DFT results

TiZr$_{2}$S$_{2}$Se$_{4}$ (P3m1)
functional: HSE06+D3(BJ)
cell volume: 196.2 Å³
number of formula units Z: 1

AgV$_{7}$ (Im-3m)
functional: DFT-r2SCAN
cell volume (16 atoms): 218.5 Å³